{"compound": "orthorhombic Li5CuO3", "space_group": "Immm", "method": "r2SCAN meta-GGA", "volume of the unit cell (Z = 2) [Å³]": 169.6, "volume per atom [Å³]": 9.420}
{"compound": "tetragonal RbSrCl2Br", "space_group": "P4/mbm", "method": "DFT (PBEsol)", "volume of the unit cell [Å³]": 342.4, "number of formula units Z": 2, "volume per atom [Å³]": 34.24}
{"compound": "tetragonal MgLi2SiS4", "space_group": "I-42m", "method": "DFT (PBEsol)", "volume of the unit cell (Z = 2) [Å³]": 315.4}
{"compound": "orthorhombic ordered Sn0.5Si0.5O2", "space_group": "Cmmm", "method": "rigid-ion Morse (force field)", "volume of the unit cell [Å³]": 121.0, "number of atoms in the cell": 12, "volume per atom [Å³]": 10.08}
{"compound": "Zn3Pt6CoNi2", "space_group": "C2/m", "method": "HSE06 hybrid DFT", "remark": "doubtful", "volume of the unit cell [Å³]": 336.3, "number of formula units Z": 2}
{"compound": "monoclinic TlPaSiO5", "space_group": "C2/c", "method": "r2SCAN meta-GGA", "volume of the unit cell [Å³]": 513.3, "number of atoms in the cell": 32, "volume per atom [Å³]": 16.04}
{"compound": "monoclinic SnSi6C3Ge4", "space_group": "Cm", "method": "DFT (PBEsol)", "volume of the unit cell (28 atoms) [Å³]": 450.2}
{"compound": "Cs2RbInP2", "space_group": "Ibam", "method": "r2SCAN+rVV10", "volume of the unit cell (Z = 4) [Å³]": 845.8}
{"compound": "triclinic Mg2HfTiN4", "space_group": "P1", "method": "r2SCAN meta-GGA", "volume of the unit cell (24 atoms) [Å³]": 252.0}
{"compound": "L12 Ni3Ge", "method": "PET-OMat-S (machine-learned potential)", "volume of the unit cell [Å³]": 45.43, "number of formula units Z": 1}
{"compound": "TlRa2TaO6", "space_group": "Fm-3m", "method": "r2SCAN meta-GGA", "volume of the unit cell (Z = 4) [Å³]": 617.6}
{"compound": "rocksalt HfC", "space_group": "Fm-3m", "method": "SevenNet-l3i5 (machine-learned potential)", "volume of the unit cell [Å³]": 100.6, "number of atoms in the cell": 8}
{"compound": "trigonal NbSn2S6", "space_group": "P-3m1", "method": "rev-vdW-DF2", "volume of the unit cell [Å³]": 194.5, "number of atoms in the cell": 9}
{"compound": "tetragonal BaF2", "space_group": "P4/nmm", "method": "DFT (PBEsol)", "volume of the unit cell [Å³]": 105.9, "number of atoms in the cell": 6}
{"compound": "tetragonal PdAuGa2", "space_group": "P4/mmm", "method": "SevenNet-l3i5 (machine-learned potential)", "remark": "doubtful: it relaxed to a cell whose proportions differ from the given one's by over 8%", "volume of the unit cell [Å³]": 65.70, "number of atoms in the cell": 4}
{"compound": "Co2Pt3Mn4", "space_group": "C2/m", "method": "MACE-MPA-0 (machine-learned potential)", "volume of the unit cell (Z = 2) [Å³]": 248.3, "volume per atom [Å³]": 13.79}
{"compound": "trigonal Ni9Al2Ge", "space_group": "P-3m1", "method": "SevenNet-l3i5 (machine-learned potential)", "volume of the unit cell (12 atoms) [Å³]": 135.4, "volume per atom [Å³]": 11.29}
{"compound": "orthorhombic Nb4CP3", "space_group": "Pmmm", "method": "SevenNet-0 (machine-learned potential)", "volume of the unit cell [Å³]": 121.1, "number of atoms in the cell": 8, "volume per atom [Å³]": 15.14}
{"compound": "CrMoO5", "space_group": "P-1", "method": "r2SCAN+rVV10", "volume of the unit cell [Å³]": 185.1, "number of formula units Z": 2}
{"compound": "Mg3CdGe8", "space_group": "R-3m", "method": "r2SCAN meta-GGA", "volume of the unit cell (hexagonal axes) [Å³]": 765.3, "number of formula units Z": 3}
{"compound": "elpasolite Cs2AgInCl6", "method": "r2SCAN+rVV10", "volume of the unit cell [Å³]": 1132, "number of atoms in the cell": 40}
{"compound": "cubic RbCuF3", "method": "r2SCAN meta-GGA", "volume of the unit cell (Z = 1) [Å³]": 67.55, "volume per atom [Å³]": 13.51}
{"compound": "hexagonal VRu2Pd", "space_group": "P6_3/mmc", "method": "r2SCAN meta-GGA", "volume of the unit cell [Å³]": 111.7, "number of atoms in the cell": 8}
{"compound": "Tl2AsBi", "space_group": "I-42d", "method": "DFT (PBEsol)", "volume of the unit cell [Å³]": 554.4, "number of atoms in the cell": 16}